First-principles data

Task: estimate the r²SCAN+D3(BJ) result for monoclinic BiI₆Rh (C2).
Answer: d_avg (I site to first-shell neighbours) 2.700 Å